Compound  Space group  Functional  Remark  Result
rhombohedral BaTiO3  R3m  LDA  -  cell volume (hexagonal axes) 185.5 Å³; number of formula units Z 3
Zn3N2  P-3m1  LDA  -  cell volume (5 atoms) 52.04 Å³; volume per atom 10.41 Å³
CdTiO3 (cadmium titanium oxide)  Imma, orthorhombic  SevenNet-l3i5 (machine-learned potential)  -  cell volume (Z = 4) 228.6 Å³
Sc2Mn4Ga3C3  C2/c  r2SCAN  -  cell volume 597.1 Å³; number of atoms in the cell 48; volume per atom 12.44 Å³
Hf8C5  R-3m, rhombohedral  r2SCAN  -  cell volume (hexagonal axes) 591.5 Å³; number of formula units Z 3
RuLuNaH6  F-43m, cubic  r2SCAN  -  cell volume (36 atoms) 326.2 Å³; volume per atom 9.060 Å³
GaN (gallium(III) nitride)  P6_3/mmc, hexagonal  AM05  -  cell volume (4 atoms) 44.79 Å³
Bi2Te3  Imm2  MS1  -  cell volume (Z = 2) 357.3 Å³
AgBiTa4O12  P-1  PBE  -  cell volume 310.2 Å³; number of formula units Z 1; volume per atom 17.23 Å³
PbMgLi2  Fm-3m, cubic  PBEsol  -  cell volume (Z = 4) 306.1 Å³
HgSrKAs  F-43m, cubic  r2SCAN+D3(BJ)  -  cell volume 461.9 Å³; number of atoms in the cell 16
NdB3O6 (neodymium metaborate)  C2/c, monoclinic  PBEsol  -  cell volume 399.8 Å³; number of formula units Z 4
AlVO4  P2/c  MS0  -  cell volume 109.6 Å³; number of atoms in the cell 12; volume per atom 9.135 Å³
Mg3MnFe2Pt6  Cmmm  PBEsol  not the ground state; doubtful: it relaxed to a cell whose proportions differ from the given one's by over 8%  cell volume (24 atoms) 348.7 Å³; volume per atom 14.53 Å³
YLuLa2O6  Pm, monoclinic  LDA  -  cell volume 139.0 Å³; number of atoms in the cell 10
Sr2PbSnSe4  P2/m  r2SCAN+rVV10  -  cell volume 235.8 Å³; number of atoms in the cell 8; volume per atom 29.47 Å³
CsZnSb  P63/mmc  r2SCAN+rVV10  -  cell volume (6 atoms) 213.9 Å³
SnGeTe2  P4/mmm, tetragonal  r2SCAN  -  cell volume 118.1 Å³; number of formula units Z 1; volume per atom 29.53 Å³
LaAs2O4I  P4/mmm, tetragonal  PBEsol  -  cell volume (Z = 1) 128.5 Å³; volume per atom 16.07 Å³
YSc2In2N5  R3m  PBEsol  -  cell volume (hexagonal axes, 30 atoms) 369.2 Å³
CuAgSiTe3  Cc, monoclinic  r2SCAN+rVV10  -  cell volume (Z = 4) 662.9 Å³; volume per atom 27.62 Å³
BiYCaSe4  Pnma, orthorhombic  r2SCAN+rVV10  -  cell volume 764.4 Å³; number of formula units Z 4
Pt5NbSi  P4/mmm, tetragonal  r2SCAN+rVV10  -  cell volume (7 atoms) 107.9 Å³
Co4As4SeS3  R3  PET-OMat-S (machine-learned potential)  -  cell volume (hexagonal axes) 535.5 Å³; number of atoms in the cell 36